| Compound | Space group | System | Theory | Remark | Result |
|---|---|---|---|---|---|
| tetragonal In$_4$Ba$_9$ | #87 | (100)-oriented surface | r2SCAN meta-GGA | on the Ba side of (100), next to Ba | barrier to splitting adsorbed NH3 in r2SCAN 0.79 eV; barrier to splitting gaseous NH3 in r2SCAN 0.17 eV; transition-state energy for splitting NH3 in r2SCAN 0.172 eV |
| cubic VMn$_2$Ge | #225 | (110)-oriented surface | r2SCAN meta-GGA | on (110), N next to Mn and V, H to V | barrier to splitting adsorbed NH3 in r2SCAN 0.64 eV; transition-state energy for splitting NH3 in r2SCAN -0.261 eV |